r²SCAN predicts that Ba1 Rh2 Si1 (Pmmn, no. 59) has an energy above hull of 57 meV/atom, a cohesive energy of 5.06 eV/atom, a states at Fermi level of 0.35 per eV per atom, an unenhanced Sommerfeld coefficient of 3.28 mJ/(mol K²) and a density of 7.34 g/cm³.

r²SCAN predicts that Sc8C3OS4 (R-3m) has an energy above hull of 19 meV/atom, a cohesive energy of 6.21 eV/atom, a states at Fermi level of 0.24 per eV per atom, an unenhanced Sommerfeld coefficient of 9.0 mJ/(mol K²) and a density of 3.76 g/cm³.

r²SCAN predicts that Ca1 Pd1 Zn4 (F4̄3m, no. 216) has an energy above hull of 25 meV/atom, a cohesive energy of 2.42 eV/atom, a states at Fermi level of 0.05 per eV per atom, an unenhanced Sommerfeld coefficient of 0.78 mJ/(mol K²) and a density of 7.13 g/cm³.

r2SCAN+rVV10 gives K2 Li1 Pa3 S8 (Cm, no. 8) an energy above hull of 86 meV/atom, a cohesive energy of 5.23 eV/atom, a states at Fermi level of 0.26 per eV per atom, an unenhanced Sommerfeld coefficient of 8.4 mJ/(mol K²), a density of 4.18 g/cm³ and a formation energy with spin-orbit coupling of -1.765 eV/atom.

r²SCAN predicts that Au1 In2 Sr2 (Amm2, no. 38) has an energy above hull of 78 meV/atom, a cohesive energy of 2.99 eV/atom, a states at Fermi level of 0.45 per eV per atom, an unenhanced Sommerfeld coefficient of 5.30 mJ/(mol K²), a density of 6.71 g/cm³ and a formation energy with spin-orbit coupling of -0.629 eV/atom.

r2SCAN+rVV10 predicts that Ag2AlGeTe4 (Pmn21) has an energy above hull of 71 meV/atom, a cohesive energy of 3.18 eV/atom, a states at Fermi level of 0.21 per eV per atom, an unenhanced Sommerfeld coefficient of 3.92 mJ/(mol K²), a density of 5.52 g/cm³ and a formation energy with spin-orbit coupling of -0.155 eV/atom.

r²SCAN gives Fe3 Pt5 (C2/c, no. 15) an energy above hull of 42 meV/atom, a cohesive energy of 5.58 eV/atom, a states at Fermi level of 0.50 per eV per atom, an unenhanced Sommerfeld coefficient of 9.52 mJ/(mol K²), a density of 16.5 g/cm³ and a formation energy with spin-orbit coupling of -0.259 eV/atom.

r²SCAN predicts that Cu1 Ge1 Y2 (Amm2, no. 38) has an energy above hull of 37 meV/atom, a cohesive energy of 4.66 eV/atom, a states at Fermi level of 0.50 per eV per atom, an unenhanced Sommerfeld coefficient of 4.72 mJ/(mol K²) and a density of 5.77 g/cm³.

r2SCAN+rVV10 gives TcCl4F (P-1) an energy above hull of 10 meV/atom, a cohesive energy of 3.30 eV/atom, a states at Fermi level of 0.33 per eV per atom, an unenhanced Sommerfeld coefficient of 4.74 mJ/(mol K²) and a density of 3.05 g/cm³.

r²SCAN gives Ge4 Ho11 In6 (I4/mmm, no. 139) an energy above hull of 0.0 meV/atom, a states at Fermi level of 0.39 per eV per atom, an unenhanced Sommerfeld coefficient of 19.1 mJ/(mol K²) and a density of 8.83 g/cm³.

r²SCAN gives In1 Sc1 Y1 (P6₃/mmc, no. 194) an energy above hull of 18 meV/atom, a cohesive energy of 4.00 eV/atom, a states at Fermi level of 0.93 per eV per atom, an unenhanced Sommerfeld coefficient of 6.57 mJ/(mol K²) and a density of 5.34 g/cm³.

r²SCAN gives Au1 In1 Li2 (F4̄3m, no. 216) an energy above hull of 0.0 meV/atom, a cohesive energy of 2.77 eV/atom, a states at Fermi level of 0.29 per eV per atom, an unenhanced Sommerfeld coefficient of 2.76 mJ/(mol K²), a density of 7.96 g/cm³ and a formation energy with spin-orbit coupling of -0.534 eV/atom.

r²SCAN gives Cr1 Pd15 Sb4 (P4/mmm, no. 123) an energy above hull of 45 meV/atom, a cohesive energy of 4.09 eV/atom, a states at Fermi level of 0.41 per eV per atom, an unenhanced Sommerfeld coefficient of 19.6 mJ/(mol K²), a density of 11.09 g/cm³ and a formation energy with spin-orbit coupling of -0.322 eV/atom.

r²SCAN gives Mo5 W3 (Im3̄m, no. 229) an energy above hull of 6 meV/atom, a cohesive energy of 6.51 eV/atom, a states at Fermi level of 0.47 per eV per atom, an unenhanced Sommerfeld coefficient of 8.80 mJ/(mol K²), a density of 13.6 g/cm³ and a formation energy with spin-orbit coupling of 0.005 eV/atom.

r²SCAN predicts that Ag4 Mg3 Zr1 (P4/mmm, no. 123) has an energy above hull of 29 meV/atom, a cohesive energy of 2.95 eV/atom, a states at Fermi level of 0.39 per eV per atom, an unenhanced Sommerfeld coefficient of 7.44 mJ/(mol K²) and a density of 6.67 g/cm³.

r²SCAN gives Hf6Zr3N (Cmc21) an energy above hull of 21 meV/atom, a cohesive energy of 6.42 eV/atom, a states at Fermi level of 0.64 per eV per atom, an unenhanced Sommerfeld coefficient of 15.0 mJ/(mol K²), a density of 10.84 g/cm³ and a formation energy with spin-orbit coupling of -0.418 eV/atom.

r²SCAN predicts that Ga1 Sn1 (Pmmn, no. 59) has an energy above hull of 197 meV/atom, a cohesive energy of 2.85 eV/atom, a states at Fermi level of 0.41 per eV per atom, an unenhanced Sommerfeld coefficient of 1.94 mJ/(mol K²), a density of 6.69 g/cm³ and a formation energy with spin-orbit coupling of 0.201 eV/atom.

r²SCAN gives Ge1 In1 K1 (P4/nmm, no. 129) an energy above hull of 16 meV/atom, a cohesive energy of 2.62 eV/atom, a states at Fermi level of 0.19 per eV per atom, an unenhanced Sommerfeld coefficient of 1.38 mJ/(mol K²) and a density of 4.29 g/cm³.

r²SCAN predicts that Al12 Ni7 Y2 (P6̄, no. 174) has an energy above hull of 45 meV/atom, a cohesive energy of 4.60 eV/atom, a states at Fermi level of 0.26 per eV per atom, an unenhanced Sommerfeld coefficient of 13.0 mJ/(mol K²) and a density of 4.90 g/cm³.

r2SCAN+rVV10 predicts that PaOTe (P4/nmm) has an energy above hull of 0.0 meV/atom, a cohesive energy of 6.59 eV/atom, a states at Fermi level of 0.47 per eV per atom, an unenhanced Sommerfeld coefficient of 3.30 mJ/(mol K²), a density of 9.51 g/cm³ and a formation energy with spin-orbit coupling of -2.522 eV/atom.

r²SCAN predicts that Al1 Mg2 Ni3 (P6₃/mmc, no. 194) has an energy above hull of 0.0 meV/atom, a cohesive energy of 3.84 eV/atom, a states at Fermi level of 0.44 per eV per atom, an unenhanced Sommerfeld coefficient of 6.18 mJ/(mol K²) and a density of 5.17 g/cm³.

r²SCAN gives Ga4 Rh2 Ru1 Sr1 (R3̄m, no. 166) an energy above hull of 51 meV/atom, a cohesive energy of 4.38 eV/atom, a states at Fermi level of 0.26 per eV per atom, an unenhanced Sommerfeld coefficient of 4.88 mJ/(mol K²) and a density of 7.88 g/cm³.

r²SCAN gives Ag1 Mg1 Sc1 Zr1 (P4mm, no. 99) an energy above hull of 39 meV/atom, a cohesive energy of 3.69 eV/atom, a states at Fermi level of 0.84 per eV per atom, an unenhanced Sommerfeld coefficient of 7.92 mJ/(mol K²) and a density of 5.26 g/cm³.

r2SCAN+rVV10 gives Se4 Te2 V3 (P3m1, no. 156) an energy above hull of 154 meV/atom, a cohesive energy of 4.07 eV/atom, a states at Fermi level of 0.12 per eV per atom, an unenhanced Sommerfeld coefficient of 2.52 mJ/(mol K²), a density of 5.83 g/cm³ and a formation energy with spin-orbit coupling of -0.665 eV/atom.

r2SCAN+rVV10 gives N1 Ni1 Te1 (Immm, no. 71) an energy above hull of 117 meV/atom, a cohesive energy of 4.11 eV/atom, a states at Fermi level of 0.71 per eV per atom, an unenhanced Sommerfeld coefficient of 5.01 mJ/(mol K²), a density of 5.30 g/cm³ and a formation energy with spin-orbit coupling of -0.034 eV/atom.

r2SCAN+rVV10 gives Ba3SiBr2 (Immm) an energy above hull of 0.0 meV/atom, a cohesive energy of 3.93 eV/atom, a states at Fermi level of 0.10 per eV per atom, an unenhanced Sommerfeld coefficient of 1.50 mJ/(mol K²) and a density of 4.32 g/cm³.

r²SCAN gives Ge2 Mg1 Rh2 Sr1 (P4mm, no. 99) an energy above hull of 87 meV/atom, a cohesive energy of 4.35 eV/atom, a states at Fermi level of 0.38 per eV per atom, an unenhanced Sommerfeld coefficient of 5.40 mJ/(mol K²) and a density of 6.22 g/cm³.

r²SCAN predicts that B2 Ir1 Ti2 (P4/mbm, no. 127) has an energy above hull of 28 meV/atom, a cohesive energy of 6.80 eV/atom, a states at Fermi level of 0.42 per eV per atom, an unenhanced Sommerfeld coefficient of 5.00 mJ/(mol K²), a density of 9.29 g/cm³ and a formation energy with spin-orbit coupling of -1.025 eV/atom.

r2SCAN+rVV10 gives K2CeUS4 (P2/m) an energy above hull of 0.0 meV/atom, a cohesive energy of 5.02 eV/atom, a states at Fermi level of 0.03 per eV per atom, an unenhanced Sommerfeld coefficient of 0.48 mJ/(mol K²), a density of 4.41 g/cm³ and a formation energy with spin-orbit coupling of -1.947 eV/atom.

r²SCAN predicts that Sc1 Y4 (I4/mmm, no. 139) has an energy above hull of 68 meV/atom, a cohesive energy of 4.03 eV/atom, a states at Fermi level of 0.98 per eV per atom, an unenhanced Sommerfeld coefficient of 11.60 mJ/(mol K²) and a density of 4.20 g/cm³.

r²SCAN gives Ni5 Zn7 Zr1 (Imm2, no. 44) an energy above hull of 32 meV/atom, a cohesive energy of 3.28 eV/atom, a states at Fermi level of 0.54 per eV per atom, an unenhanced Sommerfeld coefficient of 16.6 mJ/(mol K²) and a density of 8.24 g/cm³.

r²SCAN gives Al1 Ti4 (Imma, no. 74) an energy above hull of 47 meV/atom, a cohesive energy of 4.66 eV/atom, a states at Fermi level of 0.64 per eV per atom, an unenhanced Sommerfeld coefficient of 7.50 mJ/(mol K²) and a density of 4.31 g/cm³.